First-principles data

Cs2AgPuCl6 [Fm-3m] by r²SCAN+rVV10 => volume of the conventional unit cell 1246 Å³, number of atoms in the cell 40
WC-type MoN [P-6m2] by PBE+D3(BJ) => volume of the conventional unit cell 19.92 Å³, number of atoms in the cell 2, volume per atom 9.960 Å³
Hf2GeN4 [Pmma] by HSE06 => unit cell volume 170.1 Å³, number of atoms in the cell 14
Sn3S5 [Pnma] by r²SCAN+rVV10 => volume of the conventional unit cell 791.4 Å³, number of formula units Z 4
D022 TiAl3 by revPBE+D3 => volume of the unit cell (Z = 2) 119.8 Å³
ordered K2Se0.25S0.75 [Pm-3m] by PBE => unit cell volume (12 atoms) 428.3 Å³, volume per atom 35.70 Å³
HfZr2N [Cmc2_1] by r²SCAN => unit-cell volume (Z = 4) 285.9 Å³
Eu9MgB20O41S2 [P6_3/m] by revPBE => cell volume 1564 Å³, number of atoms in the cell 146
Na4Tb3YSe8 [R-3m] by r²SCAN+rVV10 => unit-cell volume (hexagonal axes, Z = 3) 1211 Å³, volume per atom 25.23 Å³
orthorhombic CsAgCl2 by PBE => unit cell volume (16 atoms) 504.1 Å³
Sc3IrV4O16 [P2] by r²SCAN+U => conventional cell volume 247.4 Å³, number of formula units Z 1
HfSn3S7Se [R3m] by PBEsol => cell volume V (hexagonal axes, 36 atoms) 842.7 Å³, volume per atom 23.41 Å³
alpha-MoB2 [P6/mmm] by PBEsol => volume of the unit cell 25.84 Å³, number of formula units Z 1
NaBa4CuC2O10 [I-42m] by r²SCAN => cell volume 523.5 Å³, number of atoms in the cell 36
Ca2Zr7O16 [P-1] by r²SCAN => unit cell volume 305.2 Å³, number of atoms in the cell 25, volume per atom 12.21 Å³
Ag2Bi2S3Te3 [Cm] by PBEsol => cell volume V 559.8 Å³, number of formula units Z 2
Ba2TiSnO6 [P4/mmm] by r²SCAN => volume of the conventional unit cell (Z = 1) 134.3 Å³
AgCuIn2SeSTe2 [P1] by r²SCAN0 => cell volume 223.5 Å³, number of atoms in the cell 8
wurtzite InSb [P63mc] by PET-MAD-S 1.6+D3(BJ) (machine-learned potential) => volume of the unit cell 137.6 Å³, number of atoms in the cell 4
YFeB2 [Pnma] by PBE => volume of the unit cell 185.1 Å³, number of formula units Z 4, volume per atom 11.57 Å³
Ca2Rh [Pnma] by PET-OMat-S (machine-learned potential) => unit cell volume (Z = 4) 306.9 Å³
HfSTe [P3m1] by r²SCAN+D3(BJ) => conventional cell volume 160.3 Å³, number of atoms in the cell 6, volume per atom 26.71 Å³
YFeIrO6 [P-31c] by r²SCAN+U => volume of the unit cell 207.9 Å³, number of formula units Z 2, volume per atom 11.55 Å³
Ti5NbRu6 [Immm] by r²SCAN => volume of the unit cell 351.5 Å³, number of atoms in the cell 24